Computed values

dielectric-dependent PBE0 run on a-B₂Hf₂O₇ on a SiGe₃ substrate (remark: a learned potential made the glass; this method failed its lab check) finished: computed forbidden gap width of the dielectric = 7.323 eV
dielectric-dependent PBE0 run on a-La₀.₈Zr₀.₂O₁.₆ on a ML MoTe₂ substrate (remark: a learned potential made the glass; this method failed its lab check) finished: computed forbidden gap width of the dielectric = 5.475 eV
dielectric-dependent PBE0 run on amorphous Y0.9Ti0.1O1.55 on 4H-SiC (remark: a learned potential made the glass) finished: computed forbidden gap width of the dielectric = 5.743 eV
dielectric-dependent PBE0 run on a-Be₀.₉Er₀.₁O₁.₀₅ on a Ge substrate (remark: a learned potential made the glass; this method failed its lab check; 4f levels left out) finished: computed forbidden gap width of the dielectric = 7.703 eV
dielectric-dependent PBE0 run on a-MgSiO₃ on a GaAs substrate (remark: a learned potential made the glass; this method failed its lab check) finished: computed forbidden gap width of the dielectric = 7.860 eV
dielectric-dependent PBE0 run on a-Al₀.₈Si₀.₂O₁.₆ on a GaN substrate (remark: a learned potential made the glass) finished: computed forbidden gap width of the dielectric = 7.533 eV
dielectric-dependent PBE0 run on a-Be₂Nb₂O₇ on a Si substrate (remark: a learned potential made the glass; this method failed its lab check) finished: computed forbidden gap width of the dielectric = 5.556 eV
dielectric-dependent PBE0 run on amorphous Sr0.7Hf0.3O1.3 on GaN (remark: a learned potential made the glass) finished: computed forbidden gap width of the dielectric = 5.323 eV
dielectric-dependent PBE0 run on a-Si₀.₉Hf₀.₁O₁.₂₂N₀.₅₂ on a GaN substrate (remark: a learned potential made the glass) finished: computed forbidden gap width of the dielectric = 6.613 eV
dielectric-dependent PBE0 run on a-La₀.₆Si₀.₄O₁.₂₄N₀.₃₁ on a 4H-SiC substrate (remark: a learned potential made the glass) finished: computed forbidden gap width of the dielectric = 5.05 eV